First-principles data

Hf2Se3Te [Cm], neutral Se vacancy (site 2 of 6), 36-atom cell, from the pure elements / rVV10 / defect formation energy 3.40 eV
AlPtNb$_{6}$ [Pm$\bar{3}$, No. 200], neutral Nb vacancy defect, 32-atom cell, from the pure elements / PBEsol / defect formation energy 2.38 eV
Bi$_{3}$Pt$_{2}$Mg$_{8}$ [Cmmm, No. 65], neutral Bi vacancy defect (11-fold site), 26-atom cell, from the pure elements / r2SCAN / defect formation energy 0.96 eV
kutnahorite (CaMnC$_{2}$O$_{6}$), neutral Mn vacancy defect, Mn-rich / r2SCAN+U / defect formation energy 5.32 eV
B33 HfPt [Cmcm], neutral Pt vacancy, 24-atom cell, Hf-rich / MACE-MPA-0 (machine-learned potential) / defect formation energy 0.97 eV
InGa4AlSb6 [Cm], neutral Sb vacancy (site 2 of 4), 36-atom cell, from the pure elements / r2SCAN (remark: doubtful) / defect formation energy 3.40 eV
TaOCl$_{2}$Br [C2/m, No. 12], neutral O vacancy defect, 30-atom cell, from the pure elements / r2SCAN+rVV10 / defect formation energy 6.41 eV
Cs2IrPdO6 [P-3m1], neutral O vacancy, 30-atom cell, from the pure elements / r2SCAN+D3(BJ) (remark: not the ground state; doubtful: it includes the strain energy of another functional's geometry) / defect formation energy 1.77 eV
ZrCs$_{2}$Se$_{3}$ [Cmcm, No. 63], neutral Se vacancy defect (6-fold site), 24-atom cell, from the pure elements / r2SCAN / defect formation energy 3.98 eV
spinel Cu$_{2}$GeO$_{4}$ [I4$_{1}$/amd, No. 141], neutral O vacancy defect, O-rich / r2SCAN / defect formation energy 3.53 eV
La2CoGe2 [C2/m], neutral La vacancy (8-fold site), 30-atom cell, from the pure elements / SevenNet-0 (machine-learned potential) / defect formation energy 2.50 eV
KVS2O8 [C2/m], neutral O vacancy (site 3 of 3), 36-atom cell, from the pure elements / r2SCAN / defect formation energy 3.23 eV
AgCuIn2S4 [I-4], neutral Cu vacancy, Cu-rich / r2SCAN / defect formation energy 0.82 eV
CsPS$_{3}$ [Immm, No. 71], neutral Cs vacancy defect, 40-atom cell, from the pure elements / HSE06 (remark: doubtful: it includes the strain energy of another functional's geometry) / defect formation energy 4.70 eV
Co$_{4}$IrZr [F$\bar{4}$3m, No. 216], neutral Co-on-Ir antisite defect, 24-atom cell, from the pure elements / WC (remark: doubtful: it includes the strain energy of another functional's geometry) / defect formation energy 0.81 eV
Al$_{5}$Ag$_{2}$ [I4/mmm, No. 139], neutral Al vacancy defect (next to 8 Ag and 4 Al), 35-atom cell, Ag-rich / SevenNet-l3i5 (machine-learned potential) / defect formation energy 0.08 eV
CuGePSe [R3m, No. 160], neutral Se-on-Cu antisite defect, 28-atom cell, from the pure elements / N12 (remark: doubtful: it includes the strain energy of another functional's geometry) / defect formation energy 2.28 eV
VSiP [C2/m, No. 12], neutral Si vacancy defect, Si-rich / r2SCAN / defect formation energy 0.51 eV
Er$_{2}$Ba$_{3}$O$_{5}$Cl$_{2}$ [I4/mmm, No. 139], neutral Ba vacancy defect (12-fold site), 24-atom cell, from the pure elements / PBEsol / defect formation energy 6.38 eV
Hf$_{3}$Y$_{5}$N$_{8}$ [R$\bar{3}$m, No. 166], neutral N vacancy defect, N-rich / r2SCAN / defect formation energy 4.39 eV
SrNi2Ge [P63/mmc], neutral Ni vacancy, Ni-rich / r2SCAN / defect formation energy 0.55 eV
InGaAl2P4 [Pmm2], neutral Al interstitial, 64-atom cell, from the pure elements / MS1 (remark: doubtful: it includes the strain energy of another functional's geometry) / defect formation energy 3.14 eV
AlInAsSb [R3m, No. 160], neutral As vacancy defect (next to 3 Al and 1 In), 32-atom cell, from the pure elements / SevenNet-0 (machine-learned potential) / defect formation energy 2.41 eV
V$_{2}$Te [P4/nmm, No. 129], neutral vanadium vacancy defect, site 2c at 0.25 0.25 0.81, V-rich / r2SCAN+rVV10 / defect formation energy 1.82 eV
AlHf$_{4}$C$_{3}$ [P6$_{3}$/mmc, No. 194], neutral Hf self-interstitial, 48-atom cell, from the pure elements / PBEsol / defect formation energy 1.10 eV
BiInTi$_{6}$ [Pm$\bar{3}$, No. 200], neutral Bi vacancy defect, 32-atom cell, from the pure elements / r2SCAN+SOC / defect formation energy 3.76 eV
Zr$_{4}$CO [Pnc2, No. 30], neutral C vacancy defect, 24-atom cell, from the pure elements / PBEsol / defect formation energy 1.82 eV
Pt9Ga3B4 [P-62c], neutral B vacancy, site 2c at 1/3 2/3 0.25, B-rich / r2SCAN / defect formation energy 0.44 eV
IrV$_{2}$B$_{2}$ [Pnnm, No. 58], neutral Ir vacancy defect, Ir-rich / r2SCAN / defect formation energy 2.73 eV
Al$_{4}$TaHf [F$\bar{4}$3m, No. 216], neutral Hf vacancy defect, 48-atom cell, from the pure elements / HSE06 (remark: doubtful: it includes the strain energy of another functional's geometry) / defect formation energy 2.71 eV
Ba5Si2N6 [P212121], neutral N vacancy, N-rich / r2SCAN / defect formation energy 2.91 eV
Zn$_{2}$PtCo [P4/mmm, No. 123], neutral Zn-on-Co antisite defect, 32-atom cell, from the pure elements / r2SCAN / defect formation energy -0.08 eV